When Bi2OS2 (#129) is calculated with r²SCAN+rVV10, the formation energy is -0.79 eV per atom.